First-principles data

formula; theory; interlayer distance at the interface [angstrom]
nickel(001) on matlockite-type bismuth oxychloride (001); r2SCAN+rVV10; 2.14